Simulation summary

HSE06 gives tetragonal Cs₂IrO₄Rb [I4̄m2] a maximum absolute local magnetic moment on Ir (atomic-sphere integration) of 0.69 Bohr magnetons and a maximum absolute local magnetic moment on O (atomic-sphere integration) of 0.22 Bohr magnetons.